Simulation summary

Compound  Symmetry  Theory  Cell volume [Å³]  Number of formula units Z
Mg$_2$DyS$_3$  P$\bar{3}$m1, trigonal  r2SCAN+rVV10  111.5  1